{"formula": "Pb2HfSnO6", "sg": "Pmm2", "xc": "PBE", "unit-cell volume (10 atoms) [Å³]": 143.9}
{"formula": "Ag2FeCrO4", "sg": "P2/m", "xc": "r2SCAN", "unit-cell volume [Å³]": 97.04, "number of formula units Z": 1}